DFT results

Task: estimate the r²SCAN result for ordered ZnS<sub>0.5</sub>Te<sub>0.5</sub> (R3m).
Answer: volume of the conventional unit cell (hexagonal axes, 24 atoms) 574.1 Å³

Task: estimate the r²SCAN result for ZrGe (zirconium monogermanide) (Pnma).
Answer: unit cell volume (Z = 4) 150.3 Å³

Q: What does LDA give for S<sub>5</sub>TaV (Pmm2)?
A: The unit cell volume is 159.4 Å³ and the number of atoms in the cell is 7.

Task: estimate the r²SCAN result for AsPSnZn (R3m).
Answer: conventional cell volume (hexagonal axes, 12 atoms) 287.5 Å³

Task: estimate the PBE result for CdS<sub>2</sub>SeTeZn<sub>3</sub> (Pmm2).
Answer: conventional cell volume 197.4 Å³ and number of formula units Z 1

Q: What does PBE+D3 give for Al<sub>4</sub>As<sub>3</sub>Bi (P3m1)?
A: The cell volume V is 203.4 Å³, the number of atoms in the cell is 8 and the volume per atom is 25.42 Å³.

Q: What does rigid-ion Morse (force field) give for Sr2SnTiO6 (Amm2) (remark: doubtful)?
A: The unit cell volume (20 atoms) is 255.6 Å³.

Task: estimate the PET-OMAD-S (machine-learned potential) result for BeS<sub>4</sub>Zn<sub>3</sub> (P-4m2).
Answer: volume of the unit cell 143.0 Å³, number of formula units Z 1 and volume per atom 17.88 Å³

Q: What does PBEsol give for CoPdSi2 (P4mm)?
A: The unit cell volume is 49.91 Å³ and the number of formula units Z is 1.

Q: What does r2SCAN+rVV10 give for Ge<sub>4</sub>Ir<sub>4</sub>KNaZn<sub>2</sub> (Pmma)?
A: The cell volume V is 449.0 Å³ and the number of formula units Z is 2.

Q: What does r²SCAN give for Au<sub>4</sub>Ba<sub>2</sub>GeS<sub>4</sub>Se<sub>4</sub>Si (P2)?
A: The unit cell volume is 425.1 Å³, the number of atoms in the cell is 16 and the volume per atom is 26.57 Å³.

Task: estimate the r²SCAN result for WMo2N6 (P63/mmc).
Answer: conventional cell volume (18 atoms) 170.3 Å³

Task: estimate the revTPSS result for rock-salt indium monotelluride.
Answer: conventional cell volume (Z = 4) 236.2 Å³

Q: What does revPBE give for cubic indium arsenide (F-43m)?
A: The volume of the conventional unit cell (Z = 4) is 242.5 Å³.

Task: estimate the PET-MAD-S 1.6 (machine-learned potential) result for lime (CaO).
Answer: unit cell volume (Z = 4) 110.5 Å³

Task: estimate the r²SCAN result for AlB (Cmcm).
Answer: cell volume V 79.28 Å³, number of atoms in the cell 8 and volume per atom 9.910 Å³

Task: estimate the r²SCAN result for Ca3Ga2P4 (C2/c).
Answer: cell volume (Z = 4) 801.0 Å³

Q: What does r²SCAN give for Ba2Zr2O5 (P4/mmm)?
A: The unit cell volume (Z = 1) is 148.2 Å³ and the volume per atom is 16.47 Å³.

Task: estimate the PET-OMat-S (machine-learned potential) result for tetragonal tungsten(VI) oxide (P4/ncc) (remark: doubtful).
Answer: unit cell volume 229.5 Å³ and number of atoms in the cell 16

Task: estimate the HISS result for Al<sub>3</sub>Ba<sub>2</sub>Cu<sub>6</sub>Eu (C2/m).
Answer: unit cell volume (Z = 2) 546.0 Å³

Task: estimate the PBE+D3(BJ) result for SSeSn (P3m1).
Answer: unit cell volume 144.4 Å³, number of formula units Z 2 and volume per atom 24.07 Å³

Task: estimate the r2SCAN+D3(BJ) result for GeS<sub>2</sub> (germanium disulfide) (P4<sub>2</sub>/nmc).
Answer: conventional cell volume 132.5 Å³, number of formula units Z 2 and volume per atom 22.09 Å³

Q: What does MS0 give for Rh3Zn (Pm-3m)?
A: The volume of the conventional unit cell (4 atoms) is 54.13 Å³.

Q: What does PBEsol give for BrFr<sub>6</sub>IO<sub>2</sub> (P-6m2)?
A: The unit cell volume (10 atoms) is 399.4 Å³ and the volume per atom is 39.94 Å³.